{"formula": "trimolybdenum silicide on a diamond(110) substrate", "xc": "r2SCAN", "interfacial energy [J/m^2]": 4.20}
{"formula": "Au2AgHf", "sg": "No. 59", "xc": "r2SCAN", "CIELAB lightness": 77, "CIELAB a*": 4, "CIE b*": 3, "metric chroma C*ab": 5}
{"formula": "strontium aluminum fluoride (SrAlF5)", "sg": "No. 14", "case": "substitutional Y on the Sr site (YSr), site 4e at 0.26 0.72 0.54", "xc": "HSE06", "(1+/0) charge transition level above the VBM [eV]": 8.89, "(1+/0) charge transition level below the CBM [eV]": 0.92, "(0/1-) charge transition level above the VBM [eV]": 9.68, "(0/1-) charge transition level below the CBM [eV]": 0.14}
{"formula": "Ru2BaP2(101) surface", "sg": "No. 139", "case": "P-terminated, with Ru beneath", "xc": "r2SCAN", "surface energy [J/m^2]": 1.50}